TlNiPtO4 in Imma by r²SCAN+U -> distance to the convex hull 126 meV/atom, N(E_F) 0.24 per eV per atom, γ_band 3.92 mJ/(mol K²), density ρ 9.57 g/cc, SOC-corrected formation energy -0.870 eV/atom
Hf6In2N in P-3m1 by DFT (r2SCAN) -> distance to the convex hull 37 meV/atom, cohesive energy per atom 5.89 eV/atom, N(E_F) 0.62 per eV per atom, γ_band 13.23 mJ/(mol K²), density ρ 12.43 g/cc, SOC-corrected formation energy -0.581 eV/atom
VNi9Cu2 in P4/mmm by DFT (r2SCAN) -> distance to the convex hull 30 meV/atom, cohesive energy per atom 4.57 eV/atom, N(E_F) 0.86 per eV per atom, γ_band 24.2 mJ/(mol K²), density ρ 9.09 g/cc
YFe2B2 in P-1 by DFT (r2SCAN) -> distance to the convex hull 61 meV/atom, cohesive energy per atom 5.49 eV/atom, N(E_F) 0.49 per eV per atom, γ_band 5.75 mJ/(mol K²), density ρ 5.93 g/cc
CoZr3Se6 in R-3 by DFT (r2SCAN) -> distance to the convex hull 53 meV/atom, cohesive energy per atom 5.06 eV/atom, N(E_F) 0.38 per eV per atom, γ_band 8.9 mJ/(mol K²), density ρ 5.96 g/cc
Zr2TiNi3PdAs4 in Pm by DFT (r2SCAN) -> distance to the convex hull 28 meV/atom, cohesive energy per atom 4.98 eV/atom, N(E_F) 0.15 per eV per atom, γ_band 3.8 mJ/(mol K²), density ρ 7.60 g/cc
SrPdIn2Si in I4mm by DFT (r2SCAN) -> distance to the convex hull 21 meV/atom, cohesive energy per atom 3.65 eV/atom, N(E_F) 0.36 per eV per atom, γ_band 4.25 mJ/(mol K²), density ρ 6.52 g/cc
Pd5Ga6 in Immm by DFT (r2SCAN) -> distance to the convex hull 73 meV/atom, cohesive energy per atom 3.94 eV/atom, N(E_F) 0.35 per eV per atom, γ_band 8.9 mJ/(mol K²), density ρ 9.39 g/cc
Zr3PtGa3 in C2/m by DFT (r2SCAN) -> distance to the convex hull 42 meV/atom, cohesive energy per atom 5.30 eV/atom, N(E_F) 0.47 per eV per atom, γ_band 7.84 mJ/(mol K²), density ρ 8.65 g/cc, SOC-corrected formation energy -0.835 eV/atom
ScHfRuIr in F-43m by DFT (r2SCAN) -> distance to the convex hull 0.0 meV/atom, cohesive energy per atom 6.95 eV/atom, N(E_F) 0.20 per eV per atom, γ_band 1.88 mJ/(mol K²), density ρ 12.82 g/cc, SOC-corrected formation energy -0.995 eV/atom
NpPt5Si in P4/mmm by DFT (r2SCAN) -> distance to the convex hull 0.0 meV/atom, cohesive energy per atom 6.19 eV/atom, N(E_F) 0.41 per eV per atom, γ_band 6.72 mJ/(mol K²), density ρ 17.47 g/cc
Pt8Zn2Sb in C2/m by DFT (r2SCAN) -> distance to the convex hull 97 meV/atom, cohesive energy per atom 4.90 eV/atom, N(E_F) 0.65 per eV per atom, γ_band 16.9 mJ/(mol K²), density ρ 17.63 g/cc, SOC-corrected formation energy -0.239 eV/atom
La4MgGa2 in R-3m by DFT (r2SCAN) -> distance to the convex hull 63 meV/atom, cohesive energy per atom 3.70 eV/atom, N(E_F) 0.94 per eV per atom, γ_band 15.47 mJ/(mol K²), density ρ 5.71 g/cc
Sc6CS3 in P21/c by DFT (r2SCAN) -> distance to the convex hull 123 meV/atom, cohesive energy per atom 5.44 eV/atom, N(E_F) 0.69 per eV per atom, γ_band 16.2 mJ/(mol K²), density ρ 3.54 g/cc
SrRhCuAs2 in I-4m2 by DFT (r2SCAN) -> distance to the convex hull 94 meV/atom, cohesive energy per atom 4.07 eV/atom, N(E_F) 0.61 per eV per atom, γ_band 7.20 mJ/(mol K²), density ρ 6.88 g/cc
BaCa5 in Cm by DFT (r2SCAN) -> distance to the convex hull 7 meV/atom, cohesive energy per atom 2.07 eV/atom, N(E_F) 0.49 per eV per atom, γ_band 6.90 mJ/(mol K²), density ρ 2.00 g/cc
BaSrCa2Rh in P4/mmm by DFT (r2SCAN) -> distance to the convex hull 51 meV/atom, cohesive energy per atom 2.87 eV/atom, N(E_F) 0.56 per eV per atom, γ_band 6.60 mJ/(mol K²), density ρ 3.45 g/cc
La2IrGe2 in C2/m by DFT (r2SCAN) -> distance to the convex hull 19 meV/atom, cohesive energy per atom 5.48 eV/atom, N(E_F) 0.65 per eV per atom, γ_band 7.65 mJ/(mol K²), density ρ 8.56 g/cc, SOC-corrected formation energy -0.932 eV/atom
CaFePdAs2 in I-4m2 by DFT (r2SCAN) -> distance to the convex hull 54 meV/atom, cohesive energy per atom 3.97 eV/atom, N(E_F) 0.34 per eV per atom, γ_band 3.95 mJ/(mol K²), density ρ 6.31 g/cc
Cu2GeTe2S in Imm2 by DFT (r2SCAN) -> distance to the convex hull 57 meV/atom, cohesive energy per atom 3.36 eV/atom, N(E_F) 0.22 per eV per atom, γ_band 3.06 mJ/(mol K²), density ρ 5.67 g/cc, SOC-corrected formation energy -0.168 eV/atom
Rh4Zn3Ge in R-3m by DFT (r2SCAN) -> distance to the convex hull 0.0 meV/atom, cohesive energy per atom 4.32 eV/atom, N(E_F) 0.28 per eV per atom, γ_band 5.28 mJ/(mol K²), density ρ 10.59 g/cc
Au6Al2Ge in C2/m by DFT (r2SCAN) -> distance to the convex hull 72 meV/atom, cohesive energy per atom 3.67 eV/atom, N(E_F) 0.28 per eV per atom, γ_band 5.94 mJ/(mol K²), density ρ 13.31 g/cc, SOC-corrected formation energy -0.166 eV/atom
CsAgScTe3 in P21/m by r²SCAN+rVV10 -> distance to the convex hull 34 meV/atom, cohesive energy per atom 3.61 eV/atom, N(E_F) 0.29 per eV per atom, γ_band 4.08 mJ/(mol K²), density ρ 5.43 g/cc, SOC-corrected formation energy -1.003 eV/atom
LaY2Pd9 in R-3m by DFT (r2SCAN) -> distance to the convex hull 102 meV/atom, cohesive energy per atom 4.85 eV/atom, N(E_F) 0.50 per eV per atom, γ_band 14.0 mJ/(mol K²), density ρ 9.53 g/cc